DFT results

Task: estimate the r²SCAN result for Mg<sub>6</sub>SiO<sub>8</sub> in Fm-3m (absolute temperature 300 K).
Answer: cubic forces at classical thermal displacements percent of harmonic 12, four phonon percent of heat carrying phonons scattering 3 and tunnelling percent of conductivity 4

Q: What does r²SCAN with spin–orbit coupling give for electrons in Sc2GaF9 in P-3m1 (remark: The electrons are so heavy that they may hop rather than move in bands, which the calculation assumes)?
A: The Seebeck coefficient at 900 K (doping 1e+18 per cm³) is -914 μV/K, the Seebeck coefficient at 900 K (doping 1e+19 per cm³) is -715 μV/K, the Seebeck coefficient at 900 K (doping 1e+20 per cm³) is -517 μV/K and the Seebeck coefficient at 900 K (doping 1e+21 per cm³) is -317 μV/K.

Task: estimate the GGA-PBEsol result for Ba<sub>5</sub>AuZn<sub>4</sub> in P4/mmm (uniaxial strain ε = -1.5% along [100]).
Answer: volume 31 Å³ per atom

Q: What does r²SCAN give for C<sub>14</sub>H<sub>22</sub>N<sub>2</sub>Sn in Cmcm?
A: The r2SCAN gap without the coupling is 2.02 eV.